Computed values

1. FeNiBa2O6 (R-3m): r2SCAN unit cell volume (hexagonal axes, 60 atoms) 759.0 Å³, volume per atom 12.65 Å³
2. Cd2SiGeP3Sb (P1): r2SCAN volume of the conventional unit cell (8 atoms) 191.0 Å³
3. Ag2Lu (P6_222): r2SCAN cell volume V 184.6 Å³, number of formula units Z 3, volume per atom 20.51 Å³
4. BaSe7O15 (Pm): r²SCAN+rVV10 volume of the unit cell (Z = 1) 343.6 Å³
5. InBPAs (Pmm2): PBE unit cell volume (4 atoms) 77.59 Å³, volume per atom 19.40 Å³
6. Mn2CuTlTe4 (Imma): r²SCAN+rVV10 cell volume V 861.1 Å³, number of atoms in the cell 32
7. MgZn4S3Se2 (R3m): PBEsol unit-cell volume (hexagonal axes) 634.5 Å³, number of formula units Z 3
8. Zn2GeSiN4 (P21): LDA volume of the conventional unit cell 168.6 Å³, number of formula units Z 2
9. Ni3Th3Sb4 (I-43d): HSE06+D3 unit cell volume (Z = 4) 835.2 Å³
10. Nb5Ru3 (Cmmm): PET-OMat-S (machine-learned potential) volume of the conventional unit cell 264.8 Å³, number of atoms in the cell 16
11. ordered AlTe0.25Se0.25S0.5 (P3m1): optB86b-vdW unit-cell volume 198.4 Å³, number of atoms in the cell 8, volume per atom 24.80 Å³
12. Bi3Y3La3Te2Se (Cm): HSE06 unit cell volume (24 atoms) 758.0 Å³
13. Ga3AgAs2Te2 (P-4m2): r2SCAN (remark: doubtful: two programs disagree under PBEsol) unit cell volume 212.1 Å³, number of atoms in the cell 8
14. Pt3Rh4 (Imm2): PET-OMat-S (machine-learned potential) unit cell volume (Z = 2) 205.8 Å³
15. ordered CsBr0.5Cl0.5 (P4/mmm): optB88-vdW volume of the conventional unit cell (4 atoms) 147.8 Å³
16. NiCo6Al (P4/mmm): r²SCAN+rVV10 conventional cell volume 87.93 Å³, number of formula units Z 1
17. Al2Zn3Pd3 (P-62m): r2SCAN cell volume (8 atoms) 116.4 Å³
18. CdPb3Se3Te (R3m): HSE06 unit cell volume (hexagonal axes, Z = 3) 692.5 Å³
19. α-antimony telluride: rev-vdW-DF2 cell volume (hexagonal axes) 491.4 Å³, number of formula units Z 3, volume per atom 32.76 Å³
20. CuRbCs2F6 (Fm-3m): r²SCAN+U unit cell volume 757.2 Å³, number of atoms in the cell 40
21. RuSi4P4 (P1): r2SCAN cell volume 151.4 Å³, number of atoms in the cell 9
22. Sb3NF6 (Pbcm): r²SCAN+rVV10 unit cell volume (40 atoms) 612.8 Å³, volume per atom 15.32 Å³
23. Sb2InSn (P4/mmm): r2SCAN unit cell volume (Z = 1) 114.0 Å³
24. LaSrBaO3 (C2/c): PBEsol conventional cell volume (24 atoms) 427.4 Å³, volume per atom 17.81 Å³
25. Fe5Mn3 (Cmmm): r2SCAN unit cell volume 197.4 Å³, number of formula units Z 2
26. Mn13Na2Ge3 (I4/mmm): r2SCAN conventional cell volume 613.8 Å³, number of atoms in the cell 36, volume per atom 17.05 Å³
27. Ti5P6 (Cmmm): MACE-MPA-0 (machine-learned potential) unit cell volume 340.0 Å³, number of atoms in the cell 22, volume per atom 15.45 Å³
28. V2MgO4 (I4_1/amd): PBEsol volume of the unit cell 288.4 Å³, number of formula units Z 4, volume per atom 10.30 Å³
29. YCoW2O8 (P1): r²SCAN+U conventional cell volume (Z = 2) 285.1 Å³
30. Ta5Zr3C8 (R-3m): MACE-MPA-0 (machine-learned potential) unit cell volume (hexagonal axes) 565.8 Å³, number of atoms in the cell 48
31. SnTiBa2O6 (P4/mmm): PET-MAD-S 1.6+D3(BJ) (machine-learned potential) unit cell volume (Z = 1) 133.1 Å³
32. Zn3Au4MnCs (Cm): r2SCAN unit cell volume (Z = 2) 393.7 Å³, volume per atom 21.87 Å³